Computed values

Formula, Symmetry, System, Functional, Mean isomer shift against CaSnO3 or SnO2 [mm/s]
TiPd12Sn3, P4/mmm, 119Sn Mössbauer spectrum, DFT (r2SCAN), 1.70
Sn3Sc, Cmcm, 119Sn Mössbauer spectrum, DFT (r2SCAN), 2.20
Sn2V, Fddd, 119Sn Mössbauer spectrum, DFT (r2SCAN), 2.17
Sn2Ta, Fddd, 119Sn Mössbauer spectrum, DFT (r2SCAN), 2.05